## CrGe (P213)
DFT-r2SCAN results
unit cell volume (8 atoms): 117.4 Å³

## La6GdSe8 (Fm-3m)
DFT-HSE06 results
unit cell volume: 1774 Å³
number of formula units Z: 4
volume per atom: 29.56 Å³

## CsNaLiTaS4 (I-4)
MACE-MPA-0 (machine-learned potential) results
unit cell volume: 460.1 Å³
number of formula units Z: 2
volume per atom: 28.75 Å³

## NiMn2O5 (P-1)
DFT-PBE results
unit cell volume (Z = 2): 158.4 Å³
volume per atom: 9.900 Å³

## TaTi2Nb12 (I4/m)
HSE03 results
unit cell volume: 532.5 Å³
number of atoms in the cell: 30
volume per atom: 17.75 Å³

## GeSiTe3 (P-1)
r²SCAN+rVV10 results
unit cell volume: 1381 Å³
number of formula units Z: 8
volume per atom: 34.53 Å³

## CsVOF3 (Pbam)
r²SCAN+U results
unit cell volume: 412.8 Å³
number of formula units Z: 4

## Ta3Nb2Ru5 (P4/mmm)
PET-MAD-S 1.6 (machine-learned potential) results
remark: doubtful: it relaxed to a cell whose proportions differ from the given one's by over 8%
unit cell volume: 157.7 Å³
number of atoms in the cell: 10
volume per atom: 15.77 Å³